HSE06 predicts that CdZn2S2Se in P63mc has a conventional cell volume of 273.9 Å³ and a number of formula units Z of 2.
r2SCAN gives HfPbO3 in I4/m a conventional cell volume of 674.8 Å³ and a number of formula units Z of 8.
r2SCAN gives RhMn3Sc2Si4 in P-4m2 a conventional cell volume of 149.7 Å³, a number of formula units Z of 1 and a volume per atom of 14.97 Å³.
r2SCAN gives Ir8FeMnTa6 in Immm a conventional cell volume of 492.5 Å³ and a number of formula units Z of 2.
r²SCAN+rVV10 predicts that InLu3Se6 in P2_1/m has a conventional cell volume (20 atoms) of 485.4 Å³.
PBEsol predicts that TaHfSr2O6 in I4/m has a conventional cell volume (Z = 2) of 264.2 Å³.
r2SCAN gives AlBa3N3 in P6_3/m a conventional cell volume (Z = 2) of 324.7 Å³.
PBE gives InTlSeTe in Ima2 a conventional cell volume of 522.1 Å³ and a number of formula units Z of 4.
vdW-DF-C09 gives Zn2Au2LuMg in P-3m1 a conventional cell volume of 105.9 Å³ and a number of atoms in the cell of 6.
SevenNet-l3i5 (machine-learned potential) gives In2Ir2La in I4/mmm (remark: doubtful: it relaxed to a cell whose proportions differ from the given one's by over 8%) a conventional cell volume (10 atoms) of 225.7 Å³.
r²SCAN+U gives CrYSbO6 in P-31c a conventional cell volume (Z = 2) of 219.6 Å³.
rVV10 gives InI in Cmme a conventional cell volume of 309.8 Å³ and a number of formula units Z of 4.